Calculated properties

Crystal, Space group, System, Theory, Result
Sc3MgAu4, Im-3m, spin-orbit: if heavy, "Ziman's formula (on r2SCAN's electron-phonon coupling, with PBEsol's spin-orbit correction)", (1/ρ)(dρ/dT) of the phonon-limited resistivity at 300 K in r2SCAN with any SOC correction 0.338 % per K
Al4Cu3Co, No. 123, -, r2SCAN, mean atomic volume 12.5 Å3/atom
Al6Ga2Co, No. 189, -, r2SCAN, compression modulus 87 GPa
Co3Zn2Ge2, R-3m, "(0001) surface, 6.4 Å film", PBEsol, electron work function 4.03 eV
PdFeTi2Sb2, No. 122, -, r2SCAN, "single-axis rms displacement u_rms (Ti, 298 K) 0.072 angstrom; single-axis rms displacement u_rms (Fe, 298 K) 0.068 angstrom; single-axis rms displacement u_rms (Pd, 298 K) 0.068 angstrom; single-axis rms displacement u_rms (Sb, 298 K) 0.067 angstrom"
Mo2PtCo, Pmm2, -, PBEsol, density of states N(E) averaged over approximately EF ± 0.2 eV 0.635 states/eV per atom; average Fermi velocity 4.354 10⁵ m/s; arithmetic mean of the Voigt and Reuss shear moduli 150.0 GPa; Young's modulus E in the Hill approximation 384.5 GPa; Poisson's ratio from the Hill-averaged bulk and shear moduli 0.281; longitudinal wave speed cL in a polycrystal 6.063 km s⁻¹
Cu5Ag4, I4/mmm, (001) surface, r2SCAN, surface energy 1.02 J/m^2
Ir2CoMo, No. 63, -, r2SCAN, N_4d(EF) of Mo in states/(eV·Mo atom) 0.64; N_3d(EF) of Co in states/(eV·Co atom) 0.43; N_5d(EF) of Ir in states/(eV·Ir atom) 0.40
Ga2IrRhY, No. 119, -, r2SCAN, mean atomic volume 17.7 Å3/atom
WV2CsO8, No. 164, -, HSE06, theoretical energy gap for one spin direction 3.98 eV
PbO, No. 87, +2.4% shear strain between [100] and [001], rVV10, minimum optical phonon frequency ω_min at the Γ point (imaginary modes negative) 26.60 cm⁻¹
W3Se2S4, P3m1, -, r2SCAN shifted to the HSE06 gap + spin-orbit coupling, "theoretical offset of the absorption onset above the band gap 0.71 eV; E_onset (direct absorption, α = 10/μm) 2.35 eV; coefficient of direct absorption for 589 nm light 4.5 per μm; ideal solar cell efficiency η (thickness L = 0.5 μm, direct absorption) 14.9 %"
Ti3Te2O12, P321, O vacancy, the study of a defect in HSE06 (with r2SCAN's lattice and size correction), HSE06 donor charge transition level below the conduction band minimum 1.59 eV
"interface of In0.625Ga0.375P with GaAs, coherently strained to (110)-oriented GaAs", -, -, HSE06 + spin-orbit coupling, ΔEc (GaAs relative to In0.625Ga0.375P) -0.067 eV; ΔEv (In0.625Ga0.375P relative to GaAs) -0.390 eV; theoretical bandgap of In0.625Ga0.375P 1.761 eV; theoretical bandgap of GaAs 1.304 eV
VCaSi2O7, No. 5, -, r2SCAN+U and HSE06, high-frequency dielectric constant 3.59; ionic dielectric constant ε_ion 9.48; optical refractive index 1.89; birefringence magnitude 0.067; sub-bandgap reflectance 0.095; high-frequency polarizability α∞ 13.6 Å³ per formula unit
AlCo2LaO5, No. 15, -, r2SCAN+U, mean atomic volume 10.7 Å3/atom
zinc blende MgS, -, substitutional O impurity at the S site, DD-RSH-CAM, trap level Et − Ev (+2/+1) 0.48 eV; trap depth Ec − Et (+2/+1) 5.12 eV; trap level Et − Ev (+1/0) 0.56 eV; donor ionization energy (+1/0) 5.05 eV; acceptor ionization energy (0/-1) 5.56 eV; trap depth Ec − Et (0/-1) 0.04 eV
Ni2CaSi3, No. 12, -, r2SCAN, Fermi-level density of states 0.24 per eV per atom
SnIrRuTi, No. 119, "substitutional Al impurity at the Sn site, 1 in 8", r2SCAN, "cell parameter a 4.240 angstrom; c-axis length 6.849 angstrom; ⟨dNN⟩ (dopant site, 12-fold coordination) 2.760 angstrom; relative variation of the volume per atom -1.174 %"
Sn3S2Se4, No. 156, -, r2SCAN+D3(BJ), electron effective mass m* 0.37 m₀
WTi3, No. 63, -, r2SCAN, "ħω_p (intraband, unscreened) 3.59 eV; minimum unscreened plasma energy over polarizations 3.53 eV; lowest plasmon excitation energy 19.48 eV; plasmonic FOM (−Re ε/Im ε) at 633 nm 0.16; total solar absorptance of an opaque surface 38 %; daylight transmittance of a 10 nm film 29 %"
In5Th3, No. 63, -, r2SCAN, shear modulus G 33.6 GPa; tensile modulus 88.2 GPa; Poisson's ratio 0.31; mass density 9.49 g cm⁻³; bulk modulus of elasticity 78.0 GPa; universal elastic anisotropy (AU) 0.08
Pd2RbCs3H8, No. 81, -, MACE-MPA-0 (machine-learned potential), compression modulus 16 GPa
Mg2PoTe, No. 122, -, HSE06+D3, mean atomic volume 33.5 Å3/atom